Calculated properties

InSiSe$_{3}$ (P-31m)
functional: r2SCAN+rVV10
VB1–VB2 splitting: 0.00 eV

Rb$_{2}$Sn$_{2}$Ge$_{2}$O$_{7}$ (P-3m1)
functional: DFT (r2SCAN)
VB1–VB2 splitting: 1.11 eV

CsMgPO4·6H2O (F-43m)
functional: DFT (r2SCAN)
VB1–VB2 splitting: 0.00 eV

C$_{14}$H$_{10}$BrN$_{3}$ (Cc)
functional: r2SCAN+rVV10
VB1–VB2 splitting: 0.00 eV

NaIn₂AlCl₆ (sodium indium aluminum chloride) (P-3m1, trigonal)
functional: r2SCAN+rVV10
VB1–VB2 splitting: 0.00 eV

Na$_{2}$BiInTe$_{4}$ (P2/m)
functional: r2SCAN+rVV10
VB1–VB2 splitting: 0.25 eV

Ba2Ca(VO)2(PO4)4 (Pc)
functional: DFT (r2SCAN)
VB1–VB2 splitting: 0.00 eV

LaPrCu2O2S2 (P4mm)
functional: DFT (r2SCAN)
VB1–VB2 splitting: 0.00 eV

Cs$_{2}$LiYBi$_{2}$ (Ibam)
functional: r2SCAN+rVV10
VB1–VB2 splitting: 0.47 eV

Fr$_{2}$ZrS$_{3}$ (Cmcm)
functional: r2SCAN+rVV10
VB1–VB2 splitting: 0.03 eV

C$_{16}$H$_{16}$CdO$_{10}$S (C2)
functional: r2SCAN+rVV10
VB1–VB2 splitting: 0.50 eV

C$_{16}$H$_{12}$N$_{4}$O$_{22}$Rb$_{2}$U (P-1)
functional: r2SCAN+U
VB1–VB2 splitting: 0.02 eV

SrGaH$_{5}$ (Pnma)
functional: DFT (r2SCAN)
VB1–VB2 splitting: 0.00 eV

La2TiNbN5 (Cmc21)
functional: DFT (r2SCAN)
VB1–VB2 splitting: 0.00 eV

LuAsO$_{4}$ (I4$_{1}$/amd)
functional: DFT (r2SCAN)
VB1–VB2 splitting: 0.00 eV

bertrandite (Be$_{4}$Si$_{2}$O$_{7}$(OH)$_{2}$)
functional: DFT (r2SCAN)
VB1–VB2 splitting: 0.00 eV

Zn$_{2}$(HPO$_{3}$)$_{2}$·5H$_{2}$O (P-1)
functional: DFT (r2SCAN)
VB1–VB2 splitting: 0.00 eV

Dy$_{4}$Te$_{3}$S$_{4}$ (C2/m)
functional: r2SCAN+rVV10
VB1–VB2 splitting: 0.18 eV

CsTl$_{2}$ScCl$_{6}$ (R-3)
functional: r2SCAN+rVV10
VB1–VB2 splitting: 0.19 eV

C30H22N8O2 (P-1)
functional: r2SCAN+rVV10
VB1–VB2 splitting: 0.11 eV

RhSbSe (P2$_{1}$3)
functional: DFT (r2SCAN)
VB1–VB2 splitting: 0.25 eV

Sr4PdO6 (R-3c)
functional: DFT (r2SCAN)
VB1–VB2 splitting: 0.19 eV

K$_{2}$Re$_{3}$Se$_{6}$ (C2/c)
functional: DFT (r2SCAN)
VB1–VB2 splitting: 0.00 eV

C$_{2}$H$_{8}$N$_{2}$O$_{3}$ (Pna2$_{1}$)
functional: r2SCAN+rVV10
VB1–VB2 splitting: 0.00 eV

CsNaZn3O4 (Cm)
functional: DFT (r2SCAN)
VB1–VB2 splitting: 0.02 eV

CsNaSe (P4/nmm)
functional: r2SCAN+rVV10
VB1–VB2 splitting: 0.00 eV

C$_{2}$H$_{2}$BClF$_{3}$N (P-1)
functional: r2SCAN+rVV10
VB1–VB2 splitting: 0.00 eV

Pr3Si2S8I (C2/c)
functional: DFT (r2SCAN)
VB1–VB2 splitting: 0.06 eV

Na₂Ca₂US₆ (sodium calcium uranium sulfide) (C2/m, monoclinic)
functional: r2SCAN+rVV10
VB1–VB2 splitting: 0.22 eV

Sr2IrTaO6 (Fm-3m)
functional: DFT (r2SCAN)
VB1–VB2 splitting: 0.00 eV

LaCeTaN$_{4}$ (Cmcm)
functional: DFT (r2SCAN)
VB1–VB2 splitting: 0.02 eV

BaZr(BO3)2 (R-3c)
functional: DFT (r2SCAN)
VB1–VB2 splitting: 0.00 eV